Q: What does MS2 give for anti-CdCl2-type yttrium hypocarbide?
A: The volume of the unit cell (hexagonal axes) is 206.0 Å³ and the number of atoms in the cell is 9.

Q: What does DFT-PBEsol give for Pd4Te (Fdd2)?
A: The unit cell volume (Z = 8) is 641.3 Å³ and the volume per atom is 16.03 Å³.

Q: What does r2SCAN+rVV10 give for ZrNi2 (Fd-3m)?
A: The conventional cell volume (24 atoms) is 327.3 Å³.

Q: What does MACE-MPA-0 (machine-learned potential) give for BaAgO2 (Cmmm)?
A: The cell volume V is 140.6 Å³ and the number of formula units Z is 2.

Task: estimate the DFT (r2SCAN) result for LaAlTeSe (Pm).
Answer: volume of the conventional unit cell (Z = 3) 330.5 Å³

Task: estimate the CHGNet 0.3.0 (machine-learned potential) result for BaFeCoP2O8 (R3).
Answer: cell volume (hexagonal axes, 39 atoms) 500.4 Å³

Task: estimate the OFR2 result for Co2PdPt (P4/mmm).
Answer: volume of the conventional unit cell (Z = 1) 51.50 Å³ and volume per atom 12.88 Å³

Task: estimate the DFT (r2SCAN) result for ordered Sn0.5Ge1.5Pb3 (R3m).
Answer: cell volume (hexagonal axes, 30 atoms) 1057 Å³ and volume per atom 35.24 Å³

Q: What does r2SCAN+rVV10 give for Mg7Cd16Zn8WSe32 (P1)?
A: The volume of the conventional unit cell is 1674 Å³ and the number of atoms in the cell is 64.

Q: What does DFT (LDA) give for InC (P63mc)?
A: The unit cell volume is 65.35 Å³ and the number of atoms in the cell is 4.

Task: estimate the DFT-PBEsol result for PdAu (R-3m).
Answer: unit cell volume (hexagonal axes, 6 atoms) 94.43 Å³

Q: What does PET-OMat-S (machine-learned potential) give for ZrTiCrC (P-6m2)?
A: The unit cell volume is 116.2 Å³ and the number of atoms in the cell is 8.